tetragonal La$_2$AgAl$_4$Si$_3$ (P$\bar{4}$m2, no. 115) by r2SCAN => ρλ along the worst axis 22.3 ×10⁻¹⁶ Ω m²
rhombohedral NiBO$_3$ (R$\bar{3}$c, no. 167) by r2SCAN+U => ρλ along the worst axis 31.5 ×10⁻¹⁶ Ω m², transport spin polarization P$_t$ 100 %
Ca2Sc3Bi4 (P21/c) by r2SCAN+rVV10 => ρλ along the worst axis 101 ×10⁻¹⁶ Ω m², transport spin polarization P$_t$ 91 %
tetragonal Mg$_2$Rh$_5$B$_2$Sb (P4/mbm, no. 127) by r2SCAN => ρλ along the worst axis 34.1 ×10⁻¹⁶ Ω m²
orthorhombic La$_2$Fe$_2$Ga (Immm, no. 71) by r2SCAN => ρλ along the worst axis 41.1 ×10⁻¹⁶ Ω m²
CeRhAl (Pnma) by r2SCAN => ρλ along the worst axis 42.7 ×10⁻¹⁶ Ω m², transport spin polarization P$_t$ -32 %
orthorhombic VFe$_4$Ni$_3$ (Immm, no. 71) by r2SCAN => ρλ along the worst axis 25.9 ×10⁻¹⁶ Ω m², transport spin polarization P$_t$ 34 %
tetragonal La$_2$Pd$_3$AuSn$_4$ (P$\bar{4}$m2, no. 115) by r2SCAN => ρλ along the worst axis 19.9 ×10⁻¹⁶ Ω m²
tetragonal SrAu$_2$Al$_2$ (P4/nmm, no. 129) by r2SCAN => ρλ along the worst axis 32.6 ×10⁻¹⁶ Ω m²
orthorhombic Ba$_2$Pd$_4$Sn$_3$ (Cmce, no. 64) by r2SCAN => ρλ along the worst axis 29.7 ×10⁻¹⁶ Ω m²
hexagonal ZrBeSi (P6$_3$/mmc, no. 194) by r2SCAN => ρλ along the worst axis 43.9 ×10⁻¹⁶ Ω m²
orthorhombic Pb$_2$CdPtO$_6$ (Cmmm, no. 65) by r2SCAN => ρλ along the worst axis 183 ×10⁻¹⁶ Ω m², transport spin polarization P$_t$ -40 %
rhombohedral Hf$_5$N$_4$ (R$\bar{3}$m, no. 166) by r2SCAN => ρλ along the worst axis 15.9 ×10⁻¹⁶ Ω m²
tetragonal La$_2$Rh$_3$IrSi$_4$ (P$\bar{4}$m2, no. 115) by r2SCAN => ρλ along the worst axis 34.9 ×10⁻¹⁶ Ω m²
TiCo2Ga5 (I4/mmm) by r2SCAN => ρλ along the worst axis 29.5 ×10⁻¹⁶ Ω m², transport spin polarization P$_t$ -8 %
RuPtGa2 (P4/mmm) by r2SCAN => ρλ along the worst axis 16.8 ×10⁻¹⁶ Ω m²
tetragonal TiW$_3$ (P4/mmm, no. 123) by r2SCAN => ρλ along the worst axis 6.80 ×10⁻¹⁶ Ω m²
Ag7SbSe6 (R3) by r2SCAN => ρλ along the worst axis 438 ×10⁻¹⁶ Ω m²
orthorhombic Y$_3$Ir$_2$Pd (Cmmm, no. 65) by r2SCAN => ρλ along the worst axis 23.3 ×10⁻¹⁶ Ω m²
orthorhombic CaCuGa (Imm2, no. 44) by r2SCAN => ρλ along the worst axis 24.6 ×10⁻¹⁶ Ω m²
Mg2InSn3 (Cmmm) by r2SCAN => ρλ along the worst axis 11.0 ×10⁻¹⁶ Ω m²
hexagonal La$_3$Rh$_2$PdSn$_3$ (P$\bar{6}$2m, no. 189) by r2SCAN => ρλ along the worst axis 34.4 ×10⁻¹⁶ Ω m²
ScPdAl4 (Cmcm) by r2SCAN => ρλ along the worst axis 42.3 ×10⁻¹⁶ Ω m²
tetragonal CePdAl$_3$ by r2SCAN => ρλ along the worst axis 19.9 ×10⁻¹⁶ Ω m²
tetragonal CaZn$_2$Al$_6$ (P4/mmm, no. 123) by r2SCAN => ρλ along the worst axis 22.8 ×10⁻¹⁶ Ω m²
orthorhombic La$_2$Ni$_9$Ge (Cmmm, no. 65) by r2SCAN => ρλ along the worst axis 22.7 ×10⁻¹⁶ Ω m², transport spin polarization P$_t$ 2 %
orthorhombic Hf$_2$Co (Pnma, no. 62) by r2SCAN => ρλ along the worst axis 25.4 ×10⁻¹⁶ Ω m²
monoclinic Sr$_3$IrIn$_3$ (C2/m, no. 12) by r2SCAN => ρλ along the worst axis 63.7 ×10⁻¹⁶ Ω m²
La3AuN (Pnma) by r2SCAN+rVV10 => ρλ along the worst axis 31.2 ×10⁻¹⁶ Ω m²
orthorhombic ordered Sn$_{0.5}$Ge$_{0.5}$P (Ima2, no. 46) by r2SCAN => ρλ along the worst axis 74.7 ×10⁻¹⁶ Ω m²
hexagonal Hf$_{10}$Ga$_3$Sb$_3$ (P$\bar{6}$2m, no. 189) by r2SCAN => ρλ along the worst axis 34.6 ×10⁻¹⁶ Ω m²
Ta14Pt (P42/mnm) by r2SCAN => ρλ along the worst axis 36.1 ×10⁻¹⁶ Ω m²